Computed values

r²SCAN gives Ba2Ti6O11N2 (space group Cm) an elastic constant (C46) of 9.8 GPa.

HSE06 predicts that the point defect Ge_P (site 2 of 2) in Ga3Al2P3Sb2 (space group Cm) (1/9 substitution) (remark: doubtful) has a substitution energy of 1.75 eV.